Computed values

r2SCAN predicts that IrV2Ta (P42/mmc) has an interband ε2 (0.5 eV) of 90, an interband ε2 (0.75 eV) of 82, an interband ε2 (1 eV) of 55, an interband ε2 (1.25 eV) of 46, an interband ε2 (1.5 eV) of 44 and an interband ε2 (2 eV) of 39. a dielectric-dependent hybrid+SOC predicts that the β-AlGaO3–β-Al0.25Ga1.75O3 heterointerface on a (−201) β-AlGaO3 substrate has an electron barrier from the first layer into the second of -0.676 eV, a computed first layer's gap of 6.335 eV and a computed second layer's gap of 5.458 eV.